{"compound": "SnRh2Te(100) slab", "space_group": "P21", "method": "RPBE", "adsorption energy of H by RPBE [eV]": -0.02}
{"compound": "RuSrTeO6", "space_group": "P312", "system": "at 600 K", "method": "r²SCAN", "frequency below which heat is carried in 100 nm grains (50%) [cm-1]": 72, "frequency below which heat is carried in 100 nm grains (90%) [cm-1]": 186}